DFT results

(110) YMgCo2Ni2 surface [Imm2]; DFT (r2SCAN); E_vac − EF: 3.98 eV
Cu2MgSnSe4 (copper magnesium tin selenide) [I-4], Sn antisite on the Mg site; r2SCAN with HSE06 band edges (remark: further charges may be stable); ZPL (h⁺ capture at q = +1): 0.59 eV; relaxation energy for hole capture in charge state +1: 0.27 eV; avg. phonon energy (h⁺ capture at q = +1): 18 meV; lower-bound estimate of the Huang–Rhys parameter S for hole trapping in charge state +1: 15.2; classical barrier for nonradiative hole capture in charge state +1: 0.10 eV; photoluminescence peak energy for radiative recombination of a valence-band hole with the defect in charge state +1: 0.32 eV
Ca2FeO4 [I4_1/acd]; r2SCAN+U; μ_0M_s: 0.56 T; spin polarisation at the Fermi level: 100 %
CoPdIn2 [P4/mmm]; DFT (r2SCAN); interband ε2 averaged over 800–2500 nm: 14
Sr3(BO3)P [P6_3/mmc], P antisite on the B site; r2SCAN with HSE06 band edges (remark: further charges may be stable); ZPL (e⁻ capture at q = +1): 2.65 eV; structural relaxation energy after a defect of charge +1 captures an electron: 0.46 eV; mean phonon energy Eph for capture of an electron by the +1 charge state: 72 meV; emission maximum assuming radiative electron capture by a center of charge +1: 2.19 eV; emission FWHM at room temperature for electron capture in charge state +1: 0.46 eV
τ7-Fe2Al3Si3, evaluated at temperature T = 600 K; DFT (r2SCAN) (remark: metallic, and in good metals electrons carry most of the heat; the lattice part leaves out scattering by electrons, so may be too high); phonon thermal conductivity: 1.6 W m⁻¹ K⁻¹; κ_lat without phonon-isotope scattering: 1.6 W m⁻¹ K⁻¹; phonon thermal conductivity κph in grains of size 100 nm: 1.5 W m⁻¹ K⁻¹; lattice thermal diffusivity αL: 0.53 mm²/s; isochoric heat capacity Cv: 3.05 MJ/(m³ K); heat-capacity-weighted anharmonic linewidth-to-frequency ratio in percent: 6.0
Li2ZnSnSe4 [Pc], missing Se atom, crystallographic site 2a located at 0.87, 0.35, 0.75; hybrid DFT (HSE06) (remark: further charges may be stable); ε(2+/+) − Ev: 0.74 eV; Ec − ε(2+/+): 1.84 eV; ε(+/0) − Ev: 0.85 eV; Ec − ε(+/0): 1.72 eV
TaRh8 [I4/mmm]; DFT (r2SCAN); tantalum 5d density of states at the Fermi energy per eV per tantalum atom: 0.34; rhodium 4d density of states at the Fermi energy per eV per rhodium atom: 0.95
Mo2N (dimolybdenum nitride) [Pmmn], (010) facet, outermost layer Mo2N, subsurface Mo2N; DFT (r2SCAN); E_vac − EF: 3.75 eV; vs experimental value: Mo2N (phase not stated): work function = 5.33 eV
BaSrAg2S2Se [Cm]; DFT (r2SCAN); mean interatomic distance between barium and its 9 nearest neighbouring atoms: 3.331 angstrom; mean interatomic distance between strontium and its 9 nearest neighbouring atoms: 3.247 angstrom
Al2TeS2 [I4_1md]; hybrid DFT (HSE06); magnetization M: 0.00 μ_B/atom
GeSiAsP [P3m1], evaluated at temperature T = 600 K; r2SCAN+rVV10; median group speed of heat-carrying modes in the direction of poorest heat conduction: 1.6 km/s; median phonon lifetime (heat-carrying modes, minimum-κ direction): 110 ps
HoPdBi [F-43m], at 300 K; DFT (r2SCAN); phonon thermal conductivity: 7.2 W m⁻¹ K⁻¹; κ_lat without phonon-isotope scattering: 7.2 W m⁻¹ K⁻¹; phonon thermal conductivity κph in grains of size 100 nm: 4.5 W m⁻¹ K⁻¹; lattice thermal diffusivity αL: 4.4 mm²/s; isochoric heat capacity Cv: 1.65 MJ/(m³ K); heat-capacity-weighted anharmonic linewidth-to-frequency ratio in percent: 0.80
Y6SiAs2Te3 [C2/m]; r2SCAN+rVV10; worst-axis ρ0λ: 34.5 ×10⁻¹⁶ Ω m²
LaPd3(110) (Pm-3m)/BaTiO3(11-20) (R3m) stack; r2SCAN+rVV10 with HSE06 band edges (remark: this method failed a lab check: a barrier's change between two metals on one substrate); Schottky barrier height for electrons: 0.268 eV; Schottky barrier height for holes: 3.40 eV
Ga2Hf5N3 [R-3m]; DFT (r2SCAN); NN Hf–N separation: 2.24 angstrom; NN Ga–Hf separation: 2.86 angstrom